{"formula": "CaPdTe", "sg": "F-43m", "xc": "LAK", "unit cell volume (Z = 4) [Å³]": 311.1}
{"formula": "Zr2TcAg", "sg": "P4/mmm", "xc": "PBE", "unit cell volume (4 atoms) [Å³]": 76.88, "volume per atom [Å³]": 19.22}
{"formula": "hcp elemental cadmium", "xc": "PBEsol", "unit cell volume [Å³]": 42.23, "number of atoms in the cell": 2}
{"formula": "TiNbSi2", "sg": "Immm", "xc": "PBEsol", "unit cell volume (8 atoms) [Å³]": 118.9}
{"formula": "LiCrV3O5", "sg": "P2_1/m", "xc": "r2SCAN+U", "unit cell volume [Å³]": 189.2, "number of formula units Z": 2}
{"formula": "NiMnAl2O6", "sg": "R3", "xc": "r2SCAN+U", "unit cell volume (hexagonal axes, 30 atoms) [Å³]": 269.4, "volume per atom [Å³]": 8.980}
{"formula": "Ca3RhGa3Ge2", "sg": "P-62m", "xc": "r2SCAN+rVV10", "unit cell volume (Z = 1) [Å³]": 177.8}
{"formula": "K2CrBr4F", "sg": "P4/mmm", "xc": "r2SCAN+U", "unit cell volume (8 atoms) [Å³]": 231.4}
{"formula": "cubic perovskite caesium lead bromide", "xc": "revTPSS", "unit cell volume (5 atoms) [Å³]": 211.2}
{"formula": "Co4Ge5", "sg": "P-4c2", "xc": "r²SCAN", "unit cell volume [Å³]": 493.9, "number of formula units Z": 4}
{"formula": "Co2Ni2SnGe", "sg": "Pmc21", "xc": "PET-OMat-S (machine-learned potential)", "unit cell volume [Å³]": 154.2, "number of formula units Z": 2}
{"formula": "Mo3S2SeTe3", "sg": "Cm", "xc": "r2SCAN+rVV10", "unit cell volume [Å³]": 400.7, "number of formula units Z": 2, "volume per atom [Å³]": 22.26}
{"formula": "RuNi", "sg": "P4/mmm", "xc": "SevenNet-0 (machine-learned potential)", "unit cell volume [Å³]": 25.00, "number of formula units Z": 1, "volume per atom [Å³]": 12.50}
{"formula": "Ag8SnSe6", "sg": "Pmn2_1", "xc": "PBE", "remark": "it relaxed far from the starting structure", "unit cell volume (Z = 2) [Å³]": 721.2, "volume per atom [Å³]": 24.04}
{"formula": "La6Cd3In", "sg": "Pmm2", "xc": "r²SCAN", "unit cell volume (Z = 1) [Å³]": 318.6}
{"formula": "C2H12B2N2", "sg": "P21/c", "xc": "r2SCAN+rVV10", "unit cell volume (36 atoms) [Å³]": 256.5}